r²SCAN predicts that Sc4Mo4B5C (space group P1) has a unit cell volume (14 atoms) of 195.8 Å³.